Calculated properties

* Ag$_{2}$Ba$_{2}$Pd in C2/m, #12: r2SCAN shear modulus 13.7 GPa, Young's modulus 36.0 GPa, Poisson ratio 0.32, density 6.37 g/cm³, hydrostatic bulk modulus 32.7 GPa, universal anisotropy index 0.13
* VNi9Al2 in P4/mmm: r2SCAN absorption of a small sphere in water (400 to 700 nm) 12 μm²/μm³, absorption of a small sphere in water (700 to 1350 nm) 2.3 μm²/μm³
* CN$_{2}$OY$_{4}$ in I4/mmm, #139: r2SCAN formation energy -1.96 eV/atom
* Im-3m W(100) on I4/mmm Sr4P2O(001): r2SCAN+rVV10 with HSE06 band edges (remark: this method failed a lab check: a barrier's change between two metals on one substrate) electron barrier -0.0656 eV, hole barrier 1.97 eV